monoclinic Cu₃Zn₃(AsO₄)₄ (P2₁/c, monoclinic) / r²SCAN+U / fully spin-polarised energy range at the top of the valence band 0.09 eV / opposite-spin conduction band edge above the CBM 0.07 eV
orthorhombic CoSbSe₃ (Pnma, orthorhombic) / r²SCAN+rVV10 / number of 3d electrons per cobalt atom in filled states 7.7 / occupied Co 3d band centre relative to the VBM -1.75 eV / number of 5s electrons per antimony atom in filled states 1.9 / occupied Sb 5s band centre relative to the VBM -8.89 eV / number of 5p electrons per antimony atom in filled states 2.6 / number of 4p electrons per selenium atom in filled states 4.4
Ca2Ni3P4 (P-4m2) / PET-OMat-S (machine-learned potential) / heat of formation -0.8 eV atom⁻¹
Mg14ZnCoO16 (P4/mmm), at 600 K / r²SCAN+U / κL along a 13 W/m·K / κ_lat (b axis) 13 W/m·K / c-axis lattice thermal conductivity 13 W/m·K
beta-silicon nitride (P6₃/m, hexagonal) / DFT (r2SCAN) / ρ 3.20 g/cm³ / decomposition energy (negative if stable) -498 meV atom⁻¹ / cohesion energy 6.01 eV atom⁻¹; vs observed: density 3.2 g/cm³ (ceramic, hot-pressed, >95% Si3N4); Si3N4 (α, P31c): cohesive energy 3993.2 kJ/mol
tetragonal K₄GaI₅ (I4, tetragonal) / DFT (r2SCAN) / ρ 3.308 g/cm³ / mean nearest-neighbor separation 3.384 angstrom / lattice constant a 11.08 angstrom / c 7.041 angstrom / average nearest-neighbor distance at the 6-coordinate K site 3.529 angstrom
tetragonal Mn₂RuRh₉ (P4/mmm, tetragonal) / DFT (r2SCAN) / main component Vzz of the EFG tensor at Mn -0.41 ×10²¹ V/m² / EFG asymmetry parameter η at the Mn site 0.00 / Mn quadrupolar coupling constant CQ (absolute value) 3.28 MHz / highest nuclear quadrupole resonance frequency of manganese 0.985 MHz
cubic K₂B₆H₆ (potassium hexahydro-closo-hexaborate) (Fm3̄m, cubic) / DFT (r2SCAN) / upper limit of the phonon spectrum 2582 cm^-1 / centroid of the phonon DOS 860 cm^-1 / Debye temperature θD from the average phonon frequency 1650 K / largest phonon band gap 1448 cm^-1 / ZPE 160.0 meV atom⁻¹ / constant-volume specific heat capacity at 298 K 1.10 J g⁻¹ K⁻¹
monoclinic Ag₂CdSiSe₂Te₂ (C2, monoclinic) / MVS / calculated Eg 1.5 eV
ReGaSi (P4/nmm), at 300 K / DFT (r2SCAN) / third-order force as a percentage of the second-order force for classical thermal displacements 11 / percentage contribution of four-phonon processes to the scattering of heat-carrying phonons 6 / percentage contribution of tunneling to thermal conductivity 1
tetragonal TlCuCoCl₄ (I4̄, tetragonal) / r²SCAN+U+rVV10 shifted to the HSE06 gap / static index of refraction (electronic only) 1.88 / high-frequency dielectric constant 3.53 / refractive index at 589 nm 1.95 / optical birefringence (λ → ∞) 0.100 / optical birefringence at 589 nm 0.121 / Vd 13
monoclinic LiCrP₂Se₆ (C2, monoclinic) / r²SCAN+rVV10 / average volume of lithium atoms by Bader partitioning 3.7 Å³ / average volume of chromium atoms by Bader partitioning 11.0 Å³ / average volume of phosphorus atoms by Bader partitioning 14.6 Å³ / average volume of selenium atoms by Bader partitioning 30.6 Å³
MgAuGe (F-43m) / DFT (r2SCAN) / plasma energy ħω_p 6.66 eV / rms band velocity at the Fermi level 9.87 ×10⁵ m/s / product of electrical resistivity ρ and carrier mean free path λ 11.5 ×10⁻¹⁶ Ω m²
rhombohedral BaTiO3 (R3m), holes / HSE06 + spin-orbit coupling / (S²σ/τ)_max at room temperature 37 ×10¹⁰ W/(m K² s) / (S²σ/τ)_max at T = 600 K 68 ×10¹⁰ W/(m K² s) / (S²σ/τ)_max at T = 900 K 90 ×10¹⁰ W/(m K² s)
tetragonal LaAl₂Ge₂ (I4/mmm, tetragonal) / DFT (r2SCAN) / absorptive part of the interband relative permittivity at 3 eV 18 / absorptive part of the interband relative permittivity at 5 eV 8.7
tetragonal ScNi₂P₂ (P4/nmm, tetragonal) / DFT (r2SCAN) / unscreened Drude plasma energy 3.87 eV / unscreened plasma energy (minimum over polarisation directions) 3.17 eV / lowest-energy plasmon 19.85 eV / solar-weighted absorptance of an optically thick sample 43 % / visible light transmittance of a 10 nm film 19 % / spectral width of the indefinite-permittivity range 0.00 eV
hexagonal HfZrCS (P6₃mc, hexagonal) / DFT (r2SCAN) / 11 component of the elastic stiffness tensor in Voigt notation 325 GPa / 12 component of the elastic stiffness tensor in Voigt notation 91.8 GPa / 13 component of the elastic stiffness tensor in Voigt notation 107 GPa / 33 component of the elastic stiffness tensor in Voigt notation 341 GPa / 44 component of the elastic stiffness tensor in Voigt notation 145 GPa
N (C2/c), +2% uniaxial strain along [001] / rev-vdW-DF2 / cell volume per atom 21 Å³ per atom
tetragonal CaLa₂Cu₂O₆ (I4/mmm, tetragonal) / DFT (r2SCAN) / modulus of rigidity 74.8 GPa / modulus of elasticity 192 GPa / negative ratio of transverse to axial strain 0.28 / ρ 6.40 g/cm³ / bulk modulus (K) 147 GPa / elastic anisotropy index Aᵁ 0.41
a-Fe₅₆Co₂₀B₁₆Si₈ / DFT (r2SCAN) (remark: a learned potential made the glass) / harmonic lattice specific heat CV at 500 K 0.500 J g⁻¹ K⁻¹ / harmonic lattice specific heat CV at 600 K 0.509 J g⁻¹ K⁻¹
tetragonal ordered W₀.₅Mo₀.₅Al (P4mm, tetragonal) / PET-OMAD-S (machine-learned potential) / VRH shear modulus G 80.67 GPa / Hill-averaged Young's modulus 210.1 GPa / elastic stiffness c11 244.8 GPa / elastic stiffness c12 166.9 GPa / elastic stiffness c13 135.4 GPa / elastic stiffness c33 232.9 GPa
junction between AlₓGa₁₋ₓSb (x = 0.9375) and InₓGa₁₋ₓSb (x = 0.1875), coherently strained to (001)-oriented GaSb / HSE06 + spin-orbit coupling / electron barrier from the first layer into the second layer -0.518 eV / hole barrier from the first layer into the second layer -0.481 eV / calculated band gap Eg of the first layer 1.423 eV / calculated band gap Eg of the second layer 0.425 eV
SnS(100) [Pnma]/ScPdSb(110) [F4̄3m] stack / r²SCAN+rVV10 with HSE06 band edges / hole barrier from the film into the substrate -0.97 eV
tetragonal SrMg₄Ge₂ (P4₂/mnm, tetragonal) / DFT (r2SCAN) / plasma energy ħω_p 2.84 eV / rms band velocity at the Fermi level 4.56 ×10⁵ m/s / product of electrical resistivity ρ and carrier mean free path λ 30.5 ×10⁻¹⁶ Ω m² / ωp,min 2.51 eV / ωp,max 3.00 eV / ρ0λ along the best axis 29.4 ×10⁻¹⁶ Ω m²